First-principles data

1. B3AlNP3 (space group Amm2): r²SCAN unit cell volume (Z = 2) 188.2 Å³, volume per atom 11.76 Å³
2. Sr4MnP4 (space group #137): r2SCAN+rVV10 unit cell volume 483.5 Å³, number of atoms in the cell 18
3. CuCrZrSe4 (space group #91): r2SCAN+rVV10 unit cell volume 603.7 Å³, number of formula units Z 4, volume per atom 21.56 Å³
4. CsMnF4 (space group P1): r2SCAN+U unit cell volume (18 atoms) 362.5 Å³
5. MgZnAl4O8 (space group #216): MACE-MPA-0+D3(BJ) (machine-learned potential) unit cell volume (56 atoms) 534.6 Å³
6. RbAgCdSe2 (space group #119): HSE06 unit cell volume 282.2 Å³, number of formula units Z 2, volume per atom 28.22 Å³
7. BeCdO2 (space group #122): r²SCAN unit cell volume (Z = 4) 165.7 Å³
8. LiGaAs2O7 (space group #5): MACE-MPA-0 (machine-learned potential) unit cell volume 262.7 Å³, number of formula units Z 2
9. Si4As7N (space group R3): r²SCAN unit cell volume (hexagonal axes, Z = 3) 610.8 Å³, volume per atom 16.97 Å³
10. CsRb2Ag3P2 (space group #166): TM unit cell volume (hexagonal axes, Z = 3) 671.8 Å³, volume per atom 27.99 Å³
11. TbTe (space group Fm-3m): r2SCAN+rVV10 unit cell volume 232.2 Å³, number of atoms in the cell 8
12. silicon monoselenide (space group #63): vdW-DF-cx unit cell volume 193.7 Å³, number of formula units Z 4, volume per atom 24.21 Å³
13. Zn3Cd5SeTe7 (space group #25): SevenNet-0 (machine-learned potential) unit cell volume 525.3 Å³, number of formula units Z 1
14. NiNb8PTe8 (space group P21212): r2SCAN+rVV10 unit cell volume 932.4 Å³, number of atoms in the cell 36, volume per atom 25.90 Å³
15. HfCu4Al8 (space group #139): r²SCAN unit cell volume (26 atoms) 374.1 Å³, volume per atom 14.39 Å³
16. TiTa2CN2 (space group #164): HSEsol unit cell volume 60.86 Å³, number of atoms in the cell 6
17. Ba3CaSb2O (space group #123): PBEsol unit cell volume (7 atoms) 275.8 Å³
18. Ti3MoNi2 (space group #123): EAM (force field) (remark: doubtful: it relaxed to a cell whose proportions differ from the given one's by over 8%) unit cell volume 90.35 Å³, number of atoms in the cell 6
19. dinickel boride (space group #140): PBE+D3 unit cell volume 102.4 Å³, number of formula units Z 4, volume per atom 8.530 Å³
20. BeZn4Se5 (space group #82): PET-OMat-S+D3(BJ) (machine-learned potential) unit cell volume (Z = 2) 426.3 Å³
21. HfTa5C6 (space group #164): revTPSS unit cell volume 134.7 Å³, number of atoms in the cell 12
22. Pb2SnTiO6 (space group #123): SevenNet-0+D3(BJ) (machine-learned potential) unit cell volume 130.7 Å³, number of formula units Z 1, volume per atom 13.07 Å³
23. GeAs2Te4 (space group #166): optB86b-vdW unit cell volume (hexagonal axes, 21 atoms) 585.5 Å³
24. CrRh6In5 (space group #65): r²SCAN unit cell volume 385.7 Å³, number of atoms in the cell 24